First-principles data

rhombohedral Sc₂RuAl₃ [R3̄m, No. 166] was studied in DFT (r2SCAN) (remark: metallic, and in good metals electrons carry most of the heat), where its bulk modulus divided by modulus of rigidity equals 1.55, its speed of longitudinal sound waves equals 7.17 km/s, its transverse speed of sound equals 4.22 km/s, its mean sound velocity vm equals 4.68 km/s, its Debye temperature TD equals 540 K and its theoretical minimum κL equals 1.3 W/m·K. WO2(TeO3) [Cc] was studied in DFT (r2SCAN), where its bulk modulus divided by modulus of rigidity equals 1.55, its speed of longitudinal sound waves equals 3.81 km/s, its transverse speed of sound equals 2.25 km/s, its mean sound velocity vm equals 2.49 km/s, its Debye temperature TD equals 307 K and its theoretical minimum κL equals 0.79 W/m·K.